DFT results

With r2SCAN, we obtain for V14Al [P42/mnm] a DOS(EF) of 1.01 per eV per atom.
Calculations on CuNiP2O7 [C2] with r2SCAN+U yield a TN of 30 K, a TMF of 39 K, a Curie-Weiss temperature θCW of -29 K, a spin wave (SW) bandwidth WSW of 20 meV, a spin-wave velocity along the fastest direction of 5.6 km/s and a lowest magnon velocity of 2.8 km/s.